Calculations on triclinic ZnAl₂SeTe₃ (P1) (-0.75% uniaxial strain parallel to [001]) with r²SCAN yield a longest distance from Te to its first shell of neighbours of 2.663 Å and a mean transverse strain of 0.193 %.